Calculated properties

Within r²SCAN, Cs3Cu2HgF9 in P-3m1 is found to have a unit cell volume of 239.2 Å³ and a number of formula units Z of 1.
Within PBEsol, VBGe2 in P3m1 is found to have a unit cell volume (4 atoms) of 58.88 Å³.